First-principles data

NiMo in Pm-3m was studied in optB88-vdW, where its unit cell volume equals 26.83 Å³ and its number of atoms in the cell equals 2.

orthorhombic Mo₂VB₂ in Cmmm was studied in r2SCAN, where its unit cell volume equals 109.0 Å³ and its number of formula units Z equals 2.

Within r2SCAN, monoclinic RuCuBa₄O₈ in C2/m is found to have a unit cell volume of 430.9 Å³ and a number of formula units Z of 2.

trigonal BAlPSb in P3m1 was studied in optB86b-vdW, where its unit cell volume (Z = 1) equals 78.58 Å³.

La2LuScO6 in R3 was studied in SevenNet-l3i5 (machine-learned potential), where its unit cell volume (hexagonal axes, 30 atoms) equals 490.4 Å³.

CdSiP2 in I-42d was studied in HSEsol, where its unit cell volume (16 atoms) equals 332.1 Å³.

LiAlSe2 in Pna21 was studied in HSE06, where its unit cell volume equals 373.8 Å³ and its number of formula units Z equals 4.

ScSbSeTe2 in Cm was studied in PET-MAD-S 1.6+D3(BJ) (machine-learned potential), where its unit cell volume equals 577.2 Å³ and its number of formula units Z equals 4.

Zn4S2SeTe in P3m1 was studied in PBEsol, where its unit cell volume equals 176.8 Å³, its number of formula units Z equals 1 and its volume per atom equals 22.10 Å³.

Within r2SCAN+rVV10, monoclinic PtTl₂I₄Cl₂ in P2₁/c is found to have a unit cell volume (18 atoms) of 589.1 Å³ and a volume per atom of 32.73 Å³.

cubic SnIrScMg in F-43m was studied in PBEsol, where its unit cell volume (Z = 4) equals 278.4 Å³ and its volume per atom equals 17.40 Å³.

tetragonal Ag₂Cs₂Cl₅ in P4/mmm was studied in r2SCAN+rVV10, where its unit cell volume (9 atoms) equals 267.0 Å³.